KNaH2 [P4/mmm]
functional: PET-OMAD-S (machine-learned potential)
remark: doubtful: the cell and its end members may not have kept one structure
energy of mixing ΔE_mix (reference states: NaH and KH, both in space group Fm-3m): 47.03 meV atom⁻¹